Computed values

[r2SCAN] orthorhombic CoRhAs(100) [Pnma], top layer Rh, then Co: μ_loc (topmost Co atoms) = 1.32 μ_B
[r2SCAN] Ba2AgMoO6 [C2/m], (001) surface, ending in half a plane of Ag over O: μ_loc (topmost Ag atoms) = 0.01 μ_B
[r2SCAN] tetragonal Ba2SrRuO6(100) [I4/m], top layer O, then O and Ba2SrRuO2: μ_loc (topmost Ru atoms) = 0.81 μ_B
[r²SCAN+U] orthorhombic Cs2KTiF6(011) [Immm], top layer half a plane of K, then Cs (remark: The ionisation energy lies outside the usual range, so it may be wrong): μ_loc (topmost Ti atoms) = 0.70 μ_B
[r2SCAN] tetragonal UPS(001) [P4/nmm], top layer S, then U: μ_loc (topmost U atoms) = 2.26 μ_B
[r2SCAN] monoclinic Ba5Ru2O9(O2) [C2/c], (001) slab, top layer half a plane of O, then Ba and O: μ_loc (topmost Ru atoms) = 1.42 μ_B
[r2SCAN] Ba3IrO7 [P4/mbm], (301) surface, ending in 2 O over Ba: μ_loc (topmost Ir atoms) = 0.65 μ_B
[r2SCAN] rhombohedral Ba7Nb(BO3)6(3-2-12) [R-3], top layer O, then 2 O: μ_loc (topmost Nb atoms) = 0.00 μ_B
[r2SCAN] hexagonal La3FeInS7(10-10) [P63], top layer S, then S and La: μ_loc (topmost Fe atoms) = 3.37 μ_B
[r2SCAN] cubic GeV4S8(210), top layer S (out of VS), then S (out of 3 S), V, 2 S (out of 3 S), V (out of VS) and Ge: μ_loc (topmost V atoms) = 0.72 μ_B
[r²SCAN+rVV10] tetragonal CaMnSb2(100) [P4/nmm], top layer CaMnSb2, then CaMnSb2: μ_loc (topmost Mn atoms) = 4.09 μ_B
[r²SCAN+rVV10] C18H20CuN4O6 [P-1], (010) surface, ending in H over O (out of COH), N, H, C, CH (out of COH), CH, C and C: μ_loc (topmost Cu atoms) = 0.64 μ_B
[r²SCAN+U+rVV10] hexagonal cesium nickel bromide (CsNiBr3) [P63/mmc], (11-20) slab, top layer half a plane of CsNiBr, then Br: μ_loc (topmost Ni atoms) = 1.62 μ_B